Calculations on Al7RbO2N6 in #36 with r²SCAN+rVV10 yield a cell volume V (Z = 4) of 729.0 Å³.
Calculations on GeSe3 in #11 with vdW-DF2 yield a cell volume V (Z = 2) of 242.3 Å³.
With r²SCAN+D3, we obtain for FeB-type PtY a cell volume V (Z = 4) of 173.6 Å³.
Calculations on C10H10CdCl4N2 in #15 with r²SCAN+rVV10 yield a cell volume V (Z = 4) of 1239 Å³.
Calculations on Cd7Mo6C4O4 in #164 with DFT-r2SCAN yield a cell volume V of 305.6 Å³, a number of formula units Z of 1 and a volume per atom of 14.55 Å³.
Calculations on Rb4OBr2 in #139 with PET-MAD-S 1.6 (machine-learned potential) yield a cell volume V (Z = 2) of 514.1 Å³.
Calculations on Sm2Pd2Pb in P4/mbm with DFT-r2SCAN yield a cell volume V of 233.4 Å³ and a number of formula units Z of 2.
With DFT (LDA), we obtain for SnSi4 in #12 a cell volume V (20 atoms) of 437.1 Å³.
Calculations on cerium monotelluride in #225 with DFT-r2SCAN yield a cell volume V of 267.8 Å³ and a number of atoms in the cell of 8.
With DFT-PBEsol, we obtain for Al3Ir7 in #12 a cell volume V of 276.7 Å³ and a number of formula units Z of 2.
With DFT-r2SCAN, we obtain for Cu2GaAlTe4 in Pmn21 a cell volume V (16 atoms) of 437.8 Å³ and a volume per atom of 27.36 Å³.
With TPSS, we obtain for TaBa2ScO6 in #38 a cell volume V (Z = 2) of 283.2 Å³.
Calculations on grumiplucite (HgBi2S4) in #12 with r²SCAN+rVV10 yield a cell volume V (28 atoms) of 709.5 Å³.
With r²SCAN+rVV10, we obtain for C30H28Co2N6O10 in #2 a cell volume V of 704.5 Å³ and a number of formula units Z of 1.
Calculations on MnSm2SrO5 in #127 with PBE+U yield a cell volume V of 254.5 Å³ and a number of formula units Z of 2.
With DFT-r2SCAN, we obtain for CuLu2NaO4 in #164 a cell volume V of 109.8 Å³, a number of formula units Z of 1 and a volume per atom of 13.73 Å³.
Calculations on potassium azide in #12 with DFT-PBEsol yield a cell volume V (8 atoms) of 161.3 Å³.
Calculations on IrPtCu9Al in Imm2 with DFT (LDA) yield a cell volume V (24 atoms) of 284.1 Å³.
Calculations on V4Cr2O13 in #14 with r²SCAN+U yield a cell volume V of 1100 Å³ and a number of formula units Z of 4.
With vdW-DF-cx, we obtain for AlN in F-43m a cell volume V (Z = 4) of 85.04 Å³.
Calculations on Pb2TeS in #123 with PET-OMAD-S (machine-learned potential) yield a cell volume V of 119.9 Å³, a number of atoms in the cell of 4 and a volume per atom of 29.97 Å³.
With DFT (LDA), we obtain for GaInN2 in #26 a cell volume V of 103.7 Å³, a number of atoms in the cell of 8 and a volume per atom of 12.97 Å³.
With DFT-HSE06, we obtain for ZnBa2O2Br2 in #12 a cell volume V of 354.2 Å³ and a number of atoms in the cell of 14.
Calculations on RuFeCaBa3O9 in #156 with DFT-PBEsol (remark: doubtful) yield a cell volume V (Z = 1) of 197.4 Å³ and a volume per atom of 13.16 Å³.